Computed values

## HgMg$_2$STe$_2$ in Imm2, No. 44
PBEsol results
remark: doubtful
mean electronic relative permittivity: 7.146
long-wavelength refractive index (mean over directions): 2.673

## ordered Mg₀.₇₅Cd₀.₂₅S₀.₂₅Se₀.₂₅Te₀.₅ in Cm, under 3 GPa pressure
r2SCAN+D3(BJ) results
mean electronic relative permittivity: 5.065
long-wavelength refractive index (mean over directions): 2.251

## BeCd2ZnTe4 in R3m
PBEsol results
remark: doubtful
mean electronic relative permittivity: 8.634
lattice thermal conductivity across the c axis at 300 K: 4.478 W/(m K)
lattice thermal conductivity along the c axis at 300 K: 2.608 W/(m K)
long-wavelength refractive index (mean over directions): 2.938

## Zn$_2$CdMgSe$_4$ in Pmm2, No. 25
PBEsol results
remark: doubtful
mean electronic relative permittivity: 6.726
mean lattice thermal conductivity at 300 K: 6.247 W/(m K)
mean lattice thermal conductivity at 300 K with a single isotope of each element: 6.436 W/(m K)
long-wavelength refractive index (mean over directions): 2.594

## TaLaSr$_2$Se$_6$ in R-3, No. 148
r2SCAN+D3(BJ)-ATM results
remark: doubtful
mean electronic relative permittivity: 8.641
long-wavelength refractive index (mean over directions): 2.940

## CdSnGeZnSe$_4$ in Pm, No. 6
PBEsol results
remark: doubtful
mean electronic relative permittivity: 13.01
long-wavelength refractive index (mean over directions): 3.607

## SnCs$_2$BrI$_3$ in Immm, No. 71
HLE16 results
remark: doubtful
mean electronic relative permittivity: 3.861
long-wavelength refractive index (mean over directions): 1.965